First-principles data

When Ag2Al2S3Te (C2) is calculated with hybrid DFT (HSE06), the cell volume is 375.7 Å³ and the number of atoms in the cell is 16.

When AgTaCl7 (C2/m) is calculated with r²SCAN+rVV10, the cell volume (36 atoms) is 937.4 Å³.

We ran DFT (r2SCAN) on Rh3CuGa2 (P-3m1) and found that its cell volume is 79.20 Å³ and its number of formula units Z is 1.

We ran DFT (r2SCAN) on PtSi (Pm-3m) and found that its cell volume is 28.55 Å³ and its number of atoms in the cell is 2.